r²SCAN predicts that Fe1 Hf1 Si2 in Pnma has an EFG Vzz (Hf) of -14.9 ×10²¹ V/m², a ηQ(Hf) of 0.15, a magnitude of CQ(Hf) of 1212 MHz, a position of the highest-frequency peak in the hafnium NQR spectrum of 259 MHz, an EFG Vzz (Fe) of -2.81 ×10²¹ V/m² and a ηQ(Fe) of 0.86.
r²SCAN gives CsCl-type NdCd a C11 of 65.5 GPa, a C12 of 45.4 GPa and a C44 of 32.3 GPa.